Computed values

When lead(II) zirconate in #11 is calculated with r²SCAN, the average distance from the Zr site to its 5 nearest neighbors is 2.125 Å.